Simulation summary

At the BEEF-vdW level, hexagonal SrPt2Au3 in P6/mmm, hexagonal shows a theoretical bandgap of 0.00 eV.
At the r2SCANh level, orthorhombic nickel tellurite in Pnma, orthorhombic shows a theoretical bandgap of 3.49 eV.
At the DFT-HSE06 level, trigonal KPdCr2O8 in P-3, trigonal shows a theoretical bandgap of 1.63 eV.
According to DFT-HSE06, rhombohedral La3ScO6 in R-3, rhombohedral has a theoretical bandgap of 5.63 eV.
According to DFT-HSE06, Cs3Ga3V4O16 in P-1 has a theoretical bandgap of 4.40 eV.
At the DFT-HSE06 level, tetragonal magnesium telluride in P42/mnm, tetragonal (-0.5% [100] uniaxial strain) shows a theoretical bandgap of 3.27 eV. Experimentally, unstrained MgTe (zincblende, F-43m) has a band gap of 3.4 eV (direct, low temperature).
At the DFT-HSE06 level, C16H10N4 in P-1 shows a theoretical bandgap of 2.53 eV.
According to r2SCAN+rVV10, tetragonal Li2BaSnTe4 in I-42m, tetragonal has a theoretical bandgap of 0.81 eV.
According to DD-PBE0, MgHgS2 in Pmc21 has a theoretical bandgap of 2.31 eV.
According to DFT-HSE06, monoclinic Gd2CrO6 in C2/c, monoclinic has a theoretical bandgap of 2.23 eV.
At the DFT-r2SCAN level, trigonal nickel(II) iodate in P3, trigonal shows a theoretical bandgap of 2.71 eV.
According to DFT-HSE06, suzukiite (BaVSi2O7) has a theoretical bandgap of 4.48 eV.
According to r2SCAN+SOC, tetragonal NpCuSbO in P4/nmm, tetragonal (+5.4% [110]/[001] shear strain) has a theoretical bandgap of 0.00 eV.
At the DFT-r2SCAN level, cubic RhIrAs in F-43m, cubic shows a theoretical bandgap of 0.00 eV.
At the B1WC level, CaO2 in I4/mmm shows a theoretical bandgap of 4.70 eV.
According to DFT (LDA), calcite-type cadmium carbonate (at 6 GPa) has a theoretical bandgap of 3.24 eV.